Conduction electrons in Ge₃SeS₂ (P2₁/m, no. 11) was studied in HSE06 with spin–orbit coupling, where its Seebeck coefficient at 600 K (doping 1e+18 per cm³) equals -507 μV/K, its Seebeck coefficient at 600 K (doping 1e+19 per cm³) equals -315 μV/K, its Seebeck coefficient at 600 K (doping 1e+20 per cm³) equals -163 μV/K and its Seebeck coefficient at 600 K (doping 1e+21 per cm³) equals -94 μV/K.